First-principles data

At the HSE level, IrZnSr2O6 (#87) shows a calculated bandgap energy of 1.74 eV. At the vdW-DF3-opt2 level, BaGeAs2O8 (#12) (biaxial ε∥ = -1%, (001) plane) shows a calculated bandgap energy of 3.17 eV. According to DD-r2SCANH, C2H6Br5SeTa (#36) has a calculated bandgap energy of 3.99 eV. At the HSE level, ZnHg2S3 (#36) shows a calculated bandgap energy of 1.26 eV.